[r2SCAN+SOC] Ti4Pd4Zn (I4/mmm, No. 139), (001) facet, slab thickness = 5.7 Å: calculated band gap = 0.0 eV
[GFN1-xTB (tight binding)] Si2Ge3C (Imm2), +0.5% biaxial strain in the (001) plane: calculated band gap = 0.0 eV
[r2SCAN+rVV10 with HSE06 band edges] vertical BiOBr/MoS2 heterostructure of monolayers: electron barrier from the lower sheet into the upper = -0.685 eV
[DFT-r2SCAN] CaMnFeGe2 (I-4m2, No. 119): net magnetic moment = 0.0 μB per atom
[DFT-r2SCAN] AgCuGa2O4 (P-6m2, No. 187): calculated band gap = 0.6 eV
[DFT-r2SCAN] niobium iron antimonide half-Heusler: formation energy = -0.3 eV per atom
[DFT-r2SCAN] ordered Mg0.75Zn0.25Au (P4/mmm, No. 123) (remark: metallic, and in good metals electrons carry most of the heat): electronic thermal conductivity by Wiedemann Franz at 300 K = 89 W/(m K), bulk over shear modulus = 3.38, longitudinal sound speed = 3.52 km/s, transverse sound speed = 1.62 km/s, mean sound speed = 1.82 km/s, Debye temperature = 211 K, minimum lattice thermal conductivity = 0.57 W/(m K)
[r2SCAN+rVV10] ordered Hg0.5Cd0.5Te (Pnma, No. 62): mean phonon frequency (Hg) = 60 cm-1, mean phonon frequency (Cd) = 89 cm-1, mean phonon frequency (Te) = 100 cm-1
[DFT-r2SCAN] ZrCrNi4 (F-43m, No. 216): mean Bader basin volume (Zr) = 13.1 Å³, mean Bader basin volume (Cr) = 12.5 Å³, mean Bader basin volume (Ni) = 12.9 Å³
[DFT-r2SCAN] ZrMoAl (Imma, No. 74): plasma frequency = 4.23 eV, rms Fermi velocity = 3.85 ×10⁵ m/s, resistivity times mean free path = 11.6 ×10⁻¹⁶ Ω m², lowest plasma frequency = 4.02 eV, highest plasma frequency = 4.38 eV, resistivity times mean free path along best axis = 11.4 ×10⁻¹⁶ Ω m²
[r2SCAN+rVV10] Li(NH3)B3H8 (Cc, No. 9): isochoric specific heat at 298 K = 2.41 J/(g K)
[DFT-r2SCAN] FeCoIrAl (F-43m, No. 216): elastic constant (C11) = 297 GPa, elastic constant (C12) = 181 GPa, elastic constant (C44) = 145 GPa
[DFT-r2SCAN] Li2Pd (P6/mmm, No. 191): states at the Fermi level = 0.23 per eV per atom
[r2SCAN with spin–orbit coupling] YBO2Se (Cmc21, No. 36), electrons as charge carriers: Seebeck coefficient at 300 K (doping 1e+18 per cm³) = -600 μV/K, Seebeck coefficient at 300 K (doping 1e+19 per cm³) = -402 μV/K, Seebeck coefficient at 300 K (doping 1e+20 per cm³) = -210 μV/K, Seebeck coefficient at 300 K (doping 1e+21 per cm³) = -66 μV/K
[DFT-HSE06] copper(I) hexafluoroantimonate (R-3, No. 148): calculated band gap = 0.7 eV
[r2SCAN and r2SCAN+rVV10] ordered Cd0.5Zn0.5Se (R3m, No. 160) (remark: signs depend on the cell's orientation): Pockels coefficient (r33) = -4.24 pm/V, Pockels coefficient (r22) = 2.33 pm/V, Pockels coefficient (r51) = 1.51 pm/V, Pockels coefficient (r13) = 1.23 pm/V
[DFT-r2SCAN] wurtzite BAs (P63mc), at 300 K: cubic forces at classical thermal displacements percent of harmonic = 11, four phonon percent of heat carrying phonons scattering = 25, tunnelling percent of conductivity = 0.00
[DFT-PBEsol] BaSrPtI (P21/m): formation energy = -1.2 eV per atom
[r2SCAN+rVV10 shifted to the HSE06 gap] Sr2ScInTe5 (Cmc21, No. 36): refractive index at long wavelengths = 2.88, electronic permittivity = 8.27, refractive index at 589 nm = 3.41, birefringence at long wavelengths = 0.150, birefringence at 589 nm = 0.292, onset of direct absorption at 1 per μm = 1.66 eV
[DFT-PBEsol] LiLa2FeO6 (R-3, No. 148) (remark: not the ground state): largest spin moment on one atom = 2.230 μB
[DFT-PBEsol] NaIF (I4/mmm, No. 139): volume = 24 Å³ per atom
[DFT-HSE06] α-aluminium oxide (R-3c, No. 167), yttrium-on-aluminum substitution complexed with a native oxygen interstitial (Y_Al–O_i) (remark: Y_Al–O_i(-2) is lower with its parts further apart; shallow levels aren't counted): lowest stable charge = -2 e
[r2SCAN with HSE06 band edges] LaCuOS (P4/nmm), Mg on La's site, in the growth that favours it most: formation energy with Fermi level at valence band top (charge 0) = 1.67 eV, formation energy with Fermi level at valence band top (charge -1) = 1.71 eV
[r2SCAN+D3(BJ)-ATM] ordered TaMo0.5W1.5 (Cmmm, No. 65): formation energy = -0.1 eV per atom
[r2SCAN with spin–orbit coupling] NiRhP (P4/nmm) (remark: The undoped crystal's own electrons and holes change the coefficient by 10 μV/K or more up to 10²¹ per cm³ at 300 K, up to 10²¹ at 600 K and up to 10²¹ at 900 K, and the second set's often at heavier doping and lower temperature too. Those values, of which some even have their sign reversed, hang on the overlap, and on giving electrons and holes the same relaxation time. r2SCAN can close a real gap): undoped Seebeck coefficient (a, 300 K) = -7 μV/K, undoped Seebeck coefficient (a, 600 K) = -14 μV/K, undoped Seebeck coefficient (a, 900 K) = -18 μV/K, undoped Seebeck coefficient (c, 300 K) = -3 μV/K, undoped Seebeck coefficient (c, 600 K) = -6 μV/K, undoped Seebeck coefficient (c, 900 K) = -9 μV/K
[DFT-r2SCAN] CaNi4Si6 (I-42m): unscreened plasma energy of free electrons = 4.12 eV, least unscreened plasma energy over polarisations = 3.04 eV, lowest plasmon = 18.57 eV, sunlight absorbed by an opaque piece = 44 %, daylight through a 10 nm film = 21 %, width of hyperbolic range = 0.00 eV
[r2SCAN+rVV10 with HSE06 band edges] La2CuGaSe5 (Cmc21, No. 36), magnesium-on-gallium substitution (Mg_Ga), at the chemical potential limit most favorable to the defect (remark: further charges may be stable): formation energy with Fermi level at valence band top (charge -1) = 1.06 eV
[DFT-r2SCAN] IrV2O6 (P42/mnm, No. 136): formation energy = -2.1 eV per atom
[r2SCAN+rVV10] YZrBi (P4/nmm): interband ε2 (0.5 eV) = 29, interband ε2 (0.75 eV) = 20, interband ε2 (1 eV) = 21, interband ε2 (1.25 eV) = 19, interband ε2 (1.5 eV) = 19, interband ε2 (2 eV) = 11
[DFT-r2SCAN] BaTi2Nb2O6 (P4/mmm, No. 123): net magnetic moment = 0.0 μB per atom
[r2SCAN, with faces that a learned potential relaxed and DFT didn't] Ba11Ir4O24 (I41/a, No. 88): formation energy of a 5 nm particle, from slabs that a learned potential relaxed and DFT didn't = -2.057 eV per atom
[DFT-PBEsol] TiPd2O6 (P-31m), on the lattice of ZrPd2O6 (remark: doubtful: two programs disagree under PBEsol): lowest optical phonon at the zone centre (negative if imaginary) = -120.5 cm⁻¹